Simulation summary

formula	symmetry	theory	result
O₆TiV₂	Pbcn, no. 60	r²SCAN+U	cell volume V 358.9 Å³; number of formula units Z 4
Hf2TaAu	P4/mmm	DFT-r2SCAN	cell volume V (Z = 1) 78.64 Å³
Dy₂S₂Se	Immm, no. 71	r²SCAN+rVV10	cell volume V 271.3 Å³; number of atoms in the cell 10
PbSSeSn	C2/m, no. 12	DFT (LDA)	cell volume V (Z = 4) 400.1 Å³
AlMoNbTi	P4mm, no. 99	r²SCAN+SOC	cell volume V (4 atoms) 65.61 Å³
FeLa₂O₆Ti	P4/mmm, no. 123	MACE-MPA-0 (machine-learned potential)	cell volume V 123.6 Å³; number of atoms in the cell 10
cubic perovskite O₃PbTi	-	DFT-PBE	cell volume V 62.44 Å³; number of formula units Z 1
MgZn3Hf4N8	C2	MACE-MPA-0 (machine-learned potential)	cell volume V 444.6 Å³; number of formula units Z 2
corundum-type In₂O₃	R3̄c, no. 167	DFT (LDA)	cell volume V (hexagonal axes) 371.3 Å³; number of formula units Z 6
Al₂NP	P3m1, no. 156	DFT (LDA)	cell volume V (Z = 1) 58.62 Å³
AgAsS₃Sr	Cc, no. 9	DFT-PBE	cell volume V 595.1 Å³; number of formula units Z 4
Mo₂Si	I4/mmm, no. 139	DFT-PBEsol	cell volume V 85.29 Å³; number of formula units Z 2
V9Te8	P3m1	DFT-r2SCAN	cell volume V 377.9 Å³; number of atoms in the cell 17
Na2NiBeGa4As3	P63/mmc	DFT-r2SCAN	cell volume V 416.2 Å³; number of atoms in the cell 22
Ge₃Tc₅	I4/mcm, no. 140	DFT-r2SCAN	cell volume V (32 atoms) 453.1 Å³
ordered Hg₀.₅Zn₀.₅Se	Cm, no. 8	Stillinger-Weber (force field)	cell volume V 405.0 Å³; number of atoms in the cell 16; volume per atom 25.31 Å³
C₅Mo₄Ti₄	Cm, no. 8	DFT-r2SCAN	cell volume V 312.4 Å³; number of formula units Z 2; volume per atom 12.02 Å³
Cs2LiVS4	Fddd	DFT-r2SCAN	cell volume V (64 atoms) 2000 Å³
AgAlTe₂	P3m1, no. 156	PET-MAD-S 1.6 (machine-learned potential)	cell volume V (4 atoms) 125.1 Å³; volume per atom 31.27 Å³
CN₂Nb₂Ta	Imm2, no. 44	PET-OMat-S (machine-learned potential)	cell volume V (Z = 2) 134.3 Å³
Ca₂CeIr	Cmcm, no. 63	SevenNet-0 (machine-learned potential)	cell volume V 490.1 Å³; number of formula units Z 4; volume per atom 30.63 Å³
NaO₇P₂Sc	C2, no. 5	DFT-HSE06	cell volume V (22 atoms) 260.0 Å³
chalcopyrite CuInSe2	I-42d	PET-OMAD-S (machine-learned potential)	cell volume V 385.5 Å³; number of atoms in the cell 16; volume per atom 24.09 Å³
GaAlTe2	P3m1	PET-MAD-S 1.6+D3(BJ) (machine-learned potential)	cell volume V 489.4 Å³; number of atoms in the cell 16